formula & symmetry & theory & result \\
\hline
Bi$_{3}$Ag$_{2}$Li$_{7}$ & Imm2, no. 44 & DFT (r2SCAN) & volume of the unit cell 462.5 Å³; number of atoms in the cell 24 \\
LiSrTeF & P4/nmm, no. 129 & DFT-PBEsol & volume of the unit cell (Z = 2) 171.3 Å³ \\